First-principles data

intermetallic Mg6CuGa2 [No. 189] by LDA → near-Fermi-level density of states (DOS, window half-width ≈ 0.2 eV) 0.382 states/eV per atom
Co4Ga3Ge [P4/mmm] by WC → near-Fermi-level density of states (DOS, window half-width ≈ 0.2 eV) 0.552 states/eV per atom, electron spin polarization in an energy window around E_F 32.61 %, largest single-site spin moment (m_max) 0.536 μ_B, MAE per atom (> 0 for easy axis) -0.002 meV/atom, magnetocrystalline anisotropy energy density (positive for an easy axis) -0.028 MJ/m³, orbital moment m_orb of the most strongly magnetic element 0.016 μ_B